Simulation summary

| compound | symmetry | theory | remark | result |
|---|---|---|---|---|
| Ta3VMo | C2/m | DFT-r2SCAN | - | N(EF) with SOC 0.81 per eV per atom |
| SrK2P2O6 | C2/m | DFT-r2SCAN | - | hole band mass in a direction inclined at 4° to [001] 0.84 m_0; effective hole mass parallel to b 2.2 m_0; mh at 4° to the (100) plane normal 4.7 m_0 |
| glassy Sn0.65Ge0.22Zn0.13O1.87 | - | r²SCAN+rVV10 | a learned potential made the glass | amorphous limit of thermal conductivity (Cahill–Pohl) at 300 K 0.92 W m-1 K-1; κ_min (Cahill-Pohl, high-T limit) 1.0 W m-1 K-1; longitudinal sound speed cL 4.90 km/s; transverse sound velocity 2.64 km/s |
| Na2IrO3 | C2/m | DFT-r2SCAN | - | Ir 5d electron count per atom (filled states) 6.8; Ir 5d-band center vs. EF (occupied states) -3.45 eV; O 2p electron count per atom (filled states) 5.0; O 2p-band center vs. EF (occupied states) -4.46 eV |
| Ti5Li3N8 | R-3m | DFT-r2SCAN | - | ΔEf -1.43 eV per atom |
| Zr3HfSb2 | P-4m2 | DFT-r2SCAN | - | unscreened plasma frequency 3.65 eV; square root of the mean-square Fermi velocity 4.50 ×10⁵ m/s; ρλ 18.0 ×10⁻¹⁶ Ω m²; lowest free-carrier plasma energy 2.35 eV; Drude plasma energy (maximum over directions) 4.16 eV; ρλ product along the best axis 14.3 ×10⁻¹⁶ Ω m² |
| IrCo2Fe | Fm-3m | DFT-r2SCAN | - | CIE 1976 lightness 81; a* value 0.00; b* (CIELAB color) 1; C* (CIELAB color) 1 |
| MnCu4Si2S7 | C2 | DFT-r2SCAN | - | maximum phonon frequency 554 1/cm; zone-center wavenumber νLO of the highest longitudinal mode 550 1/cm; mean vibrational frequency 239 1/cm; Debye temperature from the first moment of the phonon density of states 458 K; widest phononic band gap 47 1/cm; E_ZPE 44.4 meV per atom |